| Crystal | Space group | Method | Result |
|---|---|---|---|
| scacchite (MnCl2) | R-3m, No. 166 | r²SCAN+U+rVV10 | conventional cell volume (hexagonal axes, 9 atoms) 205.7 Å³ |
| hexagonal close-packed Al | - | PET-OMAD-S (machine-learned potential) | conventional cell volume (2 atoms) 32.57 Å³ |
| YCrTeO6 | P-31c | r²SCAN+U | conventional cell volume 220.9 Å³; number of formula units Z 2 |
| Be2AsP | P212121, No. 19 | DFT-r2SCAN | conventional cell volume 229.8 Å³; number of formula units Z 4; volume per atom 14.36 Å³ |